[DFT-r2SCAN] AlGaBP3 (space group No. 44): unit cell volume = 207.7 Å³, number of formula units Z = 2
[PET-OMAD-S (machine-learned potential)] Ga5BAs6 (space group No. 25): unit cell volume = 251.5 Å³, number of formula units Z = 1
[SevenNet-0 (machine-learned potential)] nickel (Ni): unit cell volume (4 atoms) = 43.04 Å³
[Stillinger-Weber (force field)] HgZn4SeTe4 (space group Cm): unit cell volume = 562.6 Å³, number of formula units Z = 2